First-principles data

Within MACE-MPA-0 (machine-learned potential), SnTi₂Ca₃O₉ in Amm2, #38 is found to have a unit cell volume (30 atoms) of 460.8 Å³.

Within DFT (r2SCAN), Ga₃In₈Sr₃ in Immm, #71 is found to have a unit cell volume of 744.8 Å³ and a number of formula units Z of 2.

Within HISS, Cu₃Al₂Mo in C2, #5 is found to have a unit cell volume (12 atoms) of 162.0 Å³.

W₂Se₃I₂Br₂ in P1, #1 was studied in rev-vdW-DF2, where its unit cell volume (Z = 2) equals 538.5 Å³.

Sc₂O in P6₃mc, #186 was studied in DFT (PBEsol), where its unit cell volume (6 atoms) equals 90.97 Å³.

Within DFT (PBEsol), CoGe2 in Cmce is found to have a unit cell volume (Z = 8) of 336.5 Å³.

MgO in I4/mcm was studied in r2SCAN0, where its unit cell volume equals 295.7 Å³ and its number of atoms in the cell equals 32.

Within DFT (r2SCAN), Nb₃NiS₆ in P6₃22, #182 is found to have a unit cell volume (Z = 2) of 348.8 Å³.

Within BEEF-vdW, Ga₂NiRh₃ in P3̄m1, #164 is found to have a unit cell volume of 82.19 Å³ and a number of formula units Z of 1.

Mn₂NiSbO₆ in P1, #1 was studied in r2SCAN+U, where its unit cell volume equals 109.4 Å³, its number of atoms in the cell equals 10 and its volume per atom equals 10.94 Å³.

SnGaMg₂ in I4/mmm, #139 was studied in SCAN+rVV10, where its unit cell volume (Z = 2) equals 165.4 Å³.

Within DFT (r2SCAN), NbOsO4 in Cmmm is found to have a unit cell volume (12 atoms) of 135.3 Å³ and a volume per atom of 11.28 Å³.

Within DFT (r2SCAN), NiScC₂ in Amm2, #38 is found to have a unit cell volume of 84.56 Å³ and a number of atoms in the cell of 8.

Ga₅InAu₂Sr₂ in C2, #5 was studied in hybrid DFT (HSE06), where its unit cell volume equals 441.9 Å³, its number of atoms in the cell equals 20 and its volume per atom equals 22.10 Å³.

AlGa₂As₃ in P3m1, #156 was studied in DFT (PBE), where its unit cell volume equals 143.1 Å³, its number of atoms in the cell equals 6 and its volume per atom equals 23.85 Å³.

Within PET-OMAD-S (machine-learned potential), ZnCdMg₂Te₄ in Amm2, #38 is found to have a unit cell volume of 515.0 Å³, a number of formula units Z of 2 and a volume per atom of 32.19 Å³.